Calculated properties

1. AgSn₂Bi in P2₁/m: PET-OMAD-S (machine-learned potential) formation energy per atom 0.03 eV atom⁻¹
2. Cu₃Au₁₂In in P4/mmm: r2SCAN meta-GGA n(Cu 3d) per atom summed over filled states 9.8, occupied Cu 3d band center relative to the Fermi level -2.29 eV, n(Au 5d) per atom summed over filled states 9.7, occupied Au 5d band center relative to the Fermi level -4.66 eV, n(In 5s) per atom summed over filled states 1.4, occupied In 5s band center relative to the Fermi level -6.23 eV